Q: What does DFT (LDA) give for Hg1 S2 Zn1 [Cm]?
A: The unit-cell volume is 346.6 Å³ and the number of formula units Z is 4.

Q: What does r2SCAN+rVV10 give for K2BaO2 [P-3m1]?
A: The volume of the conventional unit cell (5 atoms) is 103.7 Å³ and the volume per atom is 20.74 Å³.